First-principles data

1. ordered ZrIn₀.₅Al₀.₅ [P4/mmm, #123], (100) plane strained biaxially by -1%: DFT (PBEsol) lowest Γ-point phonon frequency excluding acoustic modes (imaginary reported as negative) 105.9 1/cm
2. AsCaCdSbSr [Cmc2₁, #36], +2% [100] uniaxial strain: hybrid DFT (HSE06) lowest Γ-point phonon frequency excluding acoustic modes (imaginary reported as negative) 50.23 1/cm
3. AuBiO₈W₂ [P1̄, #2]: hybrid DFT (HSE06) lowest Γ-point phonon frequency excluding acoustic modes (imaginary reported as negative) -66.07 1/cm
4. MgCdHg4Te6 [P3m1], +1% biaxial strain in the (0001) plane: DFT (r2SCAN) lowest Γ-point phonon frequency excluding acoustic modes (imaginary reported as negative) 15.04 1/cm
5. AlCuRu₂ [R3̄m, #166], fixed Ru₂NiCu cell: PET-OMat-S (machine-learned potential) lowest Γ-point phonon frequency excluding acoustic modes (imaginary reported as negative) 80.93 1/cm
6. CsSiH [P21/m]: DFT (r2SCAN) lowest Γ-point phonon frequency excluding acoustic modes (imaginary reported as negative) 50.25 1/cm
7. NbNiTe [P3m1, #156]: r2SCAN+rVV10 lowest Γ-point phonon frequency excluding acoustic modes (imaginary reported as negative) 146.8 1/cm
8. Hg3Ga3Te2SeI3 [P31m]: rVV10 lowest Γ-point phonon frequency excluding acoustic modes (imaginary reported as negative) 25.15 1/cm
9. InP [P4/nmm]: rVV10 lowest Γ-point phonon frequency excluding acoustic modes (imaginary reported as negative) 63.60 1/cm
10. Co₂Ta₃W [Fmm2, #42], (001) plane strained biaxially by +0.75%: hybrid DFT (HSE06) lowest Γ-point phonon frequency excluding acoustic modes (imaginary reported as negative) 83.12 1/cm
11. BaMg2Cu2 [I4/mmm], +1.5% uniaxial strain along [001], other dimensions held: SG4 lowest Γ-point phonon frequency excluding acoustic modes (imaginary reported as negative) 96.20 1/cm
12. Nb2WMo [Cmm2]: MACE-MPA-0 (machine-learned potential) lowest Γ-point phonon frequency excluding acoustic modes (imaginary reported as negative) 84.65 1/cm
13. Ca₂FN₂ [C2/c, #15], (001) plane strained biaxially by +1%: PET-OMat-S (machine-learned potential) lowest Γ-point phonon frequency excluding acoustic modes (imaginary reported as negative) 129.8 1/cm
14. BrCs₆H₄I [C2/m, #12]: DFT (PBEsol) lowest Γ-point phonon frequency excluding acoustic modes (imaginary reported as negative) 25.35 1/cm, mean high-frequency relative permittivity 3.084, long-wavelength index of refraction (isotropic average) 1.756
15. CuInS₄Si [I4̄, #82]: DFT (r2SCAN) lowest Γ-point phonon frequency excluding acoustic modes (imaginary reported as negative) 84.51 1/cm, mean high-frequency relative permittivity 6.219, long-wavelength index of refraction (isotropic average) 2.494
16. Cu₂GaMn [P4/mmm, #123]: SevenNet-0 (machine-learned potential) (remark: not the ground state) lowest Γ-point phonon frequency excluding acoustic modes (imaginary reported as negative) 120.3 1/cm